ScSiSe3 in #148
functional: r²SCAN+rVV10
number of electrons in occupied 3d states per Sc atom: 1.6
number of electrons in occupied 3p states per Si atom: 2.4
number of electrons in occupied 4p states per Se atom: 4.6
Se 4p-band center vs. VBM (occupied states): -2.08 eV

intermetallic AgAu2Bi in #123
functional: DFT (r2SCAN)
number of electrons in occupied 4d states per Ag atom: 9.9
DOS-weighted average of E − E_F over occupied Ag 4d states: -4.78 eV
number of electrons in occupied 5d states per Au atom: 9.7
DOS-weighted average of E − E_F over occupied Au 5d states: -4.56 eV
number of electrons in occupied 6s states per Bi atom: 1.9
DOS-weighted average of E − E_F over occupied Bi 6s states: -11.17 eV